DFT results

LiTiPtGa (space group F-43m), on the lattice of LiZrPtGa | DFT-PBEsol | electron effective mass m*: 0.80 mₑ
Sr2La2O5 (space group Cmce, no. 64) | DFT-r2SCAN | electron effective mass m*: 1.40 mₑ
YVS4 (space group I41/a, no. 88) | DFT-PBEsol | electron effective mass m*: 1.36 mₑ
BaSrZn2F8 (space group I-4, no. 82) | DFT-r2SCAN | electron effective mass m*: 0.57 mₑ